Task: estimate the DFT-r2SCAN result for alpha-TiAu.
Answer: interband imaginary permittivity ε″ at 3 eV 18 and interband imaginary permittivity ε″ at 5 eV 12

Task: estimate the DFT-r2SCAN result for Ba2Au4ZnGa3 (P-4m2).
Answer: interband imaginary permittivity ε″ at 3 eV 6.4 and interband imaginary permittivity ε″ at 5 eV 6.2

Q: What does DFT-r2SCAN give for Sc$_{4}$Rh$_{3}$Ir (I4/mmm)?
A: The interband imaginary permittivity ε″ at 3 eV is 6.3 and the interband imaginary permittivity ε″ at 5 eV is 15.

Task: estimate the r2SCAN+rVV10 result for Eu$_{4}$As$_{2}$O (I4/mmm).
Answer: interband imaginary permittivity ε″ at 0.5 eV 17, interband imaginary permittivity ε″ at 0.75 eV 18, interband imaginary permittivity ε″ at 1 eV 13, interband imaginary permittivity ε″ at 1.25 eV 7.6, interband imaginary permittivity ε″ at 1.5 eV 5.4 and interband imaginary permittivity ε″ at 2 eV 4.1

Q: What does DFT-r2SCAN give for Hf$_{2}$TaNbC$_{4}$ (P2/m)?
A: The interband imaginary permittivity ε″ at 0.5 eV is 50, the interband imaginary permittivity ε″ at 0.75 eV is 16, the interband imaginary permittivity ε″ at 1 eV is 9.6, the interband imaginary permittivity ε″ at 1.25 eV is 7.8, the interband imaginary permittivity ε″ at 1.5 eV is 6.3 and the interband imaginary permittivity ε″ at 2 eV is 5.3.

Q: What does DFT-r2SCAN give for ZrNiIr$_{2}$ (P4/mmm)?
A: The interband imaginary permittivity ε″ at 3 eV is 25 and the interband imaginary permittivity ε″ at 5 eV is 10.

Q: What does DFT-r2SCAN give for Ni2CuB2 (P4/mbm)?
A: The interband imaginary permittivity ε″ at 0.5 eV is 45, the interband imaginary permittivity ε″ at 0.75 eV is 41, the interband imaginary permittivity ε″ at 1 eV is 25, the interband imaginary permittivity ε″ at 1.25 eV is 21, the interband imaginary permittivity ε″ at 1.5 eV is 15 and the interband imaginary permittivity ε″ at 2 eV is 14.

Q: What does DFT-r2SCAN give for Ni$_{5}$IrZn$_{6}$ (Cmmm)?
A: The interband imaginary permittivity ε″ at 3 eV is 7.7 and the interband imaginary permittivity ε″ at 5 eV is 9.4.